Computed values

When BrDyO₄W (P-1) is calculated with r²SCAN, the mean Dy Bader volume is 14.0 Å³, the mean W Bader volume is 11.1 Å³, the mean O Bader volume is 16.0 Å³ and the mean Br Bader volume is 35.4 Å³. We ran r²SCAN on MnCoAlSi (Pmmm) and found that its mean Mn Bader volume is 13.5 Å³, its mean Co Bader volume is 14.1 Å³, its mean Al Bader volume is 4.5 Å³ and its mean Si Bader volume is 12.3 Å³. When Rh2O3 (R-3c) is calculated with r²SCAN, the mean Rh Bader volume is 11.8 Å³ and the mean O Bader volume is 9.7 Å³. We ran r²SCAN on SrPt2Si (P6222) and found that its mean Sr Bader volume is 17.9 Å³, its mean Pt Bader volume is 25.6 Å³ and its mean Si Bader volume is 12.1 Å³. When Gd₂MoO₆ (I4₁/acd) is calculated with r²SCAN, the mean Gd Bader volume is 14.4 Å³, the mean Mo Bader volume is 9.6 Å³ and the mean O Bader volume is 13.6 Å³. When C₁₂H₂₂N₆O₁₀ (P-1) is calculated with r2SCAN+rVV10, the mean C Bader volume is 8.3 Å³, the mean H Bader volume is 4.2 Å³, the mean O Bader volume is 15.2 Å³ and the mean N Bader volume is 14.0 Å³. When Pd9Al2Sn (P4/mmm) is calculated with r²SCAN, the mean Pd Bader volume is 16.7 Å³, the mean Al Bader volume is 7.3 Å³ and the mean Sn Bader volume is 15.3 Å³. When CuRbSSe₂Zr (Cmcm) is calculated with r²SCAN, the mean Rb Bader volume is 26.7 Å³, the mean Cu Bader volume is 13.3 Å³, the mean Zr Bader volume is 13.2 Å³, the mean Se Bader volume is 33.6 Å³ and the mean S Bader volume is 25.6 Å³. When AlBeH₅ (P2₁) is calculated with r²SCAN, the mean Be Bader volume is 2.1 Å³, the mean Al Bader volume is 4.4 Å³ and the mean H Bader volume is 10.9 Å³. We ran r2SCAN+rVV10 on La2NIBr2 (C2/m) and found that its mean La Bader volume is 21.5 Å³, its mean N Bader volume is 19.0 Å³, its mean I Bader volume is 47.9 Å³ and its mean Br Bader volume is 34.6 Å³. When AuNb₃Rh₂ (P4/mmm) is calculated with r²SCAN, the mean Nb Bader volume is 14.0 Å³, the mean Rh Bader volume is 17.6 Å³ and the mean Au Bader volume is 20.2 Å³. We ran r²SCAN on InRh₂V (I4/mmm) and found that its mean Rh Bader volume is 17.8 Å³, its mean V Bader volume is 10.2 Å³ and its mean In Bader volume is 14.5 Å³. We ran r²SCAN on InNi₂Si (P6₃/mmc) and found that its mean Ni Bader volume is 12.7 Å³, its mean In Bader volume is 16.1 Å³ and its mean Si Bader volume is 13.3 Å³. We ran r²SCAN on Ag₂CoSc₅ (Pbam) and found that its mean Sc Bader volume is 13.2 Å³, its mean Co Bader volume is 30.7 Å³ and its mean Ag Bader volume is 31.7 Å³. When MgSc₄Zr (C2/m) is calculated with r²SCAN, the mean Sc Bader volume is 19.2 Å³, the mean Mg Bader volume is 18.6 Å³ and the mean Zr Bader volume is 50.0 Å³. We ran r²SCAN on nickel antimonide sulfide (NiSbS) (P2₁/c) and found that its mean Ni Bader volume is 11.9 Å³, its mean Sb Bader volume is 22.3 Å³ and its mean S Bader volume is 20.0 Å³. We ran r²SCAN on Co₄InZr (F-43m) and found that its mean Zr Bader volume is 13.5 Å³, its mean Co Bader volume is 13.2 Å³ and its mean In Bader volume is 17.4 Å³. We ran r²SCAN on AlGa₈Zn₂ (C2/m) and found that its mean Zn Bader volume is 17.4 Å³, its mean Ga Bader volume is 19.9 Å³ and its mean Al Bader volume is 10.5 Å³. When ordered Hf₁.₅Zr₀.₅Zn (P4/mmm) is calculated with r²SCAN, the mean Hf Bader volume is 19.6 Å³, the mean Zr Bader volume is 19.3 Å³ and the mean Zn Bader volume is 19.4 Å³. When AlF₆TlV (Imma) is calculated with r2SCAN+U, the mean Tl Bader volume is 32.3 Å³, the mean Al Bader volume is 3.0 Å³, the mean V Bader volume is 10.3 Å³ and the mean F Bader volume is 13.8 Å³. When Ca2LaSiN (P4/mmm) is calculated with r²SCAN, the mean Ca Bader volume is 14.4 Å³, the mean La Bader volume is 23.4 Å³, the mean Si Bader volume is 45.6 Å³ and the mean N Bader volume is 17.3 Å³. When FrNa3Li12Ge4O16 (I4/m) is calculated with r²SCAN, the mean Fr Bader volume is 31.3 Å³, the mean Na Bader volume is 8.8 Å³, the mean Li Bader volume is 3.1 Å³, the mean Ge Bader volume is 8.1 Å³ and the mean O Bader volume is 17.4 Å³. We ran r²SCAN on Al₉Au₂Ca₃ (Immm) and found that its mean Ca Bader volume is 13.9 Å³, its mean Au Bader volume is 33.1 Å³ and its mean Al Bader volume is 18.9 Å³. We ran r²SCAN on FePdPt (C2/c) and found that its mean Fe Bader volume is 10.4 Å³, its mean Pd Bader volume is 15.0 Å³ and its mean Pt Bader volume is 17.6 Å³.